formula; symmetry; theory; result
ZrGeO4 (zirconium germanate); Cmmm; DFT (LDA); volume of the conventional unit cell (Z = 2) 129.8 Å³
Fr2CuAgO4; Amm2; hybrid DFT (HSE06); "volume of the conventional unit cell (16 atoms) 392.5 Å³; volume per atom 24.53 Å³"
Mn2PBr; P3m1; rev-vdW-DF2; "volume of the conventional unit cell 85.80 Å³; number of atoms in the cell 4; volume per atom 21.45 Å³"
fergusonite lanthanum niobate; C2/c; PBE0; volume of the conventional unit cell (24 atoms) 333.8 Å³